DFT (r2SCAN) predicts that Pt6GaGe (I-42m, no. 121) has an energy above hull of 0.0 meV/atom, a cohesive energy of 5.50 eV/atom, a states at Fermi level of 0.55 per eV per atom, an unenhanced Sommerfeld coefficient of 10.40 mJ/(mol K²), a density of 18.02 g/cm³ and a formation energy with spin-orbit coupling of -0.365 eV/atom.
DFT (r2SCAN) gives CoNi14Ir (Amm2) an energy above hull of 22 meV/atom, a cohesive energy of 4.80 eV/atom, a states at Fermi level of 1.12 per eV per atom, an unenhanced Sommerfeld coefficient of 42.1 mJ/(mol K²), a density of 10.25 g/cm³ and a formation energy with spin-orbit coupling of 0.014 eV/atom.